Simulation summary

Ba5P2OS (space group Cmc21) | r2SCAN+rVV10 | m_e*[100]: 0.26 m_e | electron effective mass along c: 0.31 m_e | effective electron mass in the b direction: 2.4 m_e
Ag2MnInS4 (space group #82) | r2SCAN | mean onsite force constant of the silver atoms: 53 N/m | mean onsite force constant of the manganese atoms: 134 N/m | mean onsite force constant of the indium atoms: 141 N/m | mean onsite force constant of the sulfur atoms: 115 N/m
ABW-type CsAlSiO4 | r2SCAN | elastic modulus c11: 50.8 GPa | elastic modulus c12: 44.6 GPa | elastic modulus c13: 39.5 GPa | elastic modulus c22: 101 GPa | elastic modulus c23: 23.4 GPa | elastic modulus c33: 129 GPa
Sr3Al2Sn4 (space group #12) | r2SCAN | density ρ: 4.91 g/cm3 | decomposition energy (negative if stable): 4 meV per atom | cohesive energy: 3.40 eV/atom | Fermi-level density of states: 0.07 per eV per atom
Y2MoO6 (space group I41/acd) | r2SCAN | ΔE_hull: 18 meV per atom | cohesive energy: 6.63 eV/atom | density ρ: 5.30 g/cm3
LiPa2O5 (space group #15) | r2SCAN | D(E_F): 0.26 per eV per atom
ZrNi15Sn4 (space group P4/mmm) | r2SCAN (remark: metallic, and in good metals electrons carry most of the heat) | B/G: 2.18 | P-wave velocity V_P: 5.62 km/s | S-wave velocity V_S: 3.00 km/s | average sound velocity: 3.35 km/s | Θ_D: 428 K | minimum lattice thermal conductivity: 1.2 W/(m·K)
Hf6Pd16Si7 (space group #225) | LDA | E_f: -0.9 eV/atom
Sr6AlIr2O12 (space group #12) | r2SCAN | net magnetic moment μ: 0.1 μB/atom
YAg8Ga7Te8S8 (space group #1) | HSEsol | calculated band gap E_g: 1.6 eV
A15 V3Ir | PBEsol + SOC | phonon energy at 50% accumulation of the 77 K electrical resistivity: 23 meV
CaTa6Sn6 (space group #191) | r2SCAN | shortest Ta–Ta bond length: 2.88 Å | nearest-neighbour bond length d(Ta–Sn): 2.93 Å | nearest-neighbour bond length d(Ca–Sn): 3.03 Å
Be2CdSe2Te (space group Cmc21) | PBEsol | electron effective mass m*: 0.35 m_e
La2Mn2Si2N (space group #12) | r2SCAN | largest local spin moment inside an integration sphere: 3.02 μ_B
Mg2ZnO3 (space group Cmc21), Zn vacancy, in the growth that favours it most | r2SCAN with HSE06 band edges | ΔE_f(q = +2) with the Fermi energy at the VBM: 4.25 eV | ΔE_f(q = -1) with the Fermi energy at the VBM: 5.83 eV | ΔE_f(q = -2) with the Fermi energy at the VBM: 8.63 eV
titanium diselenide (space group #186), under 4 GPa pressure | PET-OMat-S (machine-learned potential) (remark: doubtful: it includes the strain energy of another functional's geometry) | relative enthalpy ΔH vs. the R-3m polymorph: -47.57 meV per atom